Simulation summary

compound & symmetry & case & theory & adsorption energy of O by RPBE [eV] \\
\hline
Ti2CoNi & P4/mmm & (110) surface, slab: large & RPBE & -2.38 \\